crystal & space group & functional & effective mass of electrons [m0] \\
\hline
CsScS2 & No. 194 & DFT (LDA) & 0.49 \\